compound; method; ρ_calc [g/cm^3]; experiment
TlF-I; optB86b-vdW; 8.30; TlF (orthorhombic, Pbcm): density 8.36 g/cm³